## BaTiO$_{3}$/KNbO$_{3}$, strained to SrTiO$_{3}$ (001)
a dielectric-dependent hybrid+SOC results
calculated first layer's gap: 3.20 eV
calculated second layer's gap: 2.98 eV